compound  symmetry  theory  lattice constant a [Å]  density [g/cm³]  mean distance to the nearest neighbour [Å]  shortest distance between two atoms [Å]  experiment
Ti  Fm-3m  DFT (PBEsol)  4.049  4.789  2.863  2.863  Ti (fcc, Fm-3m): a = 4.02 Å (film, nanostructure, nanocrystalline, initial growth stage, ion-beam sputtered); Ti (hcp, P63/mmc): density 4.507 g/cm³ (293 K)